{"formula": "Ti3SiC2(0001) [P63/mmc]/TiSb2(112) [I4/mcm]", "xc": "r²SCAN+rVV10", "interface separation energy [J/m2]": 3.37, "minimum interfacial distance [Å]": 2.72, "contact potential difference [eV]": 0.134}
{"formula": "I4mm BaSrTi2O6(100) [perovskite (110)] on Fm-3m Rb2S(110)", "xc": "r²SCAN+rVV10", "interface separation energy [J/m2]": 0.58, "minimum interfacial distance [Å]": 2.72, "interface dipole (ID) [eV]": 1.93}